First-principles data

Within DFT-r2SCAN, Al3V3Ti2 (Pmmm) is found to have an atomic volume of 15.0 A^3/atom.

ordered CaIn0.5Ga3.5 (P-4m2) was studied in DFT-r2SCAN, where its CIELAB lightness L* equals 82, its CIE a* equals 2, its CIE b* equals -4 and its chroma (C*ab) equals 4.

CuDy2Ge4O12 (P-1) was studied in r2SCAN+U, where its shortest Ge–O bond length equals 1.73 Å, its shortest Cu–O bond length equals 1.96 Å and its shortest Dy–O bond length equals 2.25 Å.

Mg4TiN4 (P-1) was studied in DFT-r2SCAN, where its highest polar LO phonon frequency equals 823 1/cm.

Cd2La3Sb3O14 (R-3m) was studied in DFT-r2SCAN, where its in-plane (ab) hole effective mass equals 2.6 m_e and its hole effective mass along [001] equals 1.4 m_e.

the L12 Pt3Co(111) surface (8.8 Å thick) was studied in SCAN+rVV10, where its vacuum work function equals 5.42 eV.

Al3MnHf3Ge2 (P-62m) was studied in DFT-r2SCAN, where its largest on-site spin moment (sphere-integrated) equals 0.91 Bohr magnetons.

Sr3Cu3(PO4)4 (C2/c) was studied in r2SCAN shifted to the HSE06 gap, where its refractive index n at 48° from [100] (λ = 589 nm) equals 1.68, its refractive index nb at 589 nm equals 1.68 and its refractive index at 589 nm at 20° to the c axis equals 1.73.

GaRhYCa (Amm2) was studied in DFT-r2SCAN, where its modulus of rigidity (G) equals 22.6 GPa, its Young's modulus E equals 60.6 GPa, its Poisson ratio (ν) equals 0.34, its ρ equals 5.38 g cm⁻³, its bulk modulus −V(∂P/∂V) equals 61.1 GPa and its universal anisotropy index A^U equals 0.67.

Within DFT-PBEsol, Zn4Ag4Pd (I4/mmm) is found to have a min. optical phonon freq. at Γ (imag. as negative) of 51.25 1/cm.

Within DFT-HSE06, Hf on Al's site next to Mg on Al's site in wurtzite AlN (P63mc) is found to have a donor level (0/+) above Ev of 0.23 eV, a donor level (0/+) below Ec of 5.37 eV, an acceptor level (-/0) above Ev of 5.37 eV and an acceptor level (-/0) below Ec of 0.23 eV.

Within r2SCAN+rVV10 with HSE06 band edges, PbS (100) on LaCuO2 (01-12) is found to have a valence-band edge of PbS above that of LaCuO2 of 1.22 eV and a conduction-band edge of PbS above that of LaCuO2 of -2.15 eV.

Al2Ca3O6 (I4/mmm) (absolute temperature 600 K) was studied in DFT-r2SCAN, where its 50% thermal conductivity accumulation frequency at 100 nm grain size equals 215 1/cm and its 90% thermal conductivity accumulation frequency at 100 nm grain size equals 545 1/cm.

The (100) surface of YRh2B2C (I4/mmm) (3.7 Å film) was studied in r2SCAN+SOC, where its surface energy per unit area equals 1.99 J m-2.

LaCdSbO (P4/nmm) was studied in DFT-HSE06, where its calculated energy band gap equals 1.33 eV.

Within DFT-r2SCAN, Zn5Nd (P6/mmm) is found to have an interband part of Im ε(ω) at a photon energy of 3 eV of 21 and an interband part of Im ε(ω) at a photon energy of 5 eV of 7.3.

AuCoCa2N (P4/mmm) was studied in DFT-r2SCAN, where its volume-normalized absorption cross section of a small nanosphere in water (400–700 nm) equals 23 μm²/μm³ and its volume-normalized absorption cross section of a small nanosphere in water (700–1350 nm) equals 10 μm²/μm³.

Within r2SCAN+rVV10 shifted to the HSE06 gap, MgAu2F8 (C2/m) is found to have a refractive index at 589 nm normal to the ab plane of 1.52, a refractive index nb at 589 nm of 1.77 and an a-axis refractive index at 589 nm of 1.81.

V12NiSr3O32 (Cm) was studied in r2SCAN+U, where its atomic volume equals 13.5 A^3/atom.

Electrons as charge carriers in CuAu-type In0.5Ga0.5As was studied in HSE06+SOC, where its thermoelectric power at 600 K and a carrier density of 1e+18 cm⁻³ equals -204 μV/K and its thermoelectric power at 600 K and a carrier density of 1e+19 cm⁻³ equals -76 μV/K.

Within DFT-r2SCAN, EuLa2B2N4 (Immm) is found to have a Eu magnetic moment of 6.51 Bohr magnetons.

L21 InMnCu2 was studied in DFT-r2SCAN, where its ρ equals 8.39 g cm⁻³, its energy above the lowest-energy combination of other phases equals 25 meV atom⁻¹, its E_coh equals 3.41 eV/atom and its electronic density of states at the Fermi level N(EF) equals 0.34 per eV per atom. As measured, it has a density of 8.24 g/cm³ (Heusler).

Within DFT-r2SCAN, ZnAgF3 (R-3) is found to have an average atomic basin volume of silver from Bader analysis of 19.2 Å^3, an average atomic basin volume of zinc from Bader analysis of 8.6 Å^3 and an average atomic basin volume of fluorine from Bader analysis of 13.5 Å^3.

Within r2SCAN+rVV10, amorphous Sb36Ge28Se36 (remark: a learned potential made the glass) is found to have a mass density of 5.30 g cm⁻³.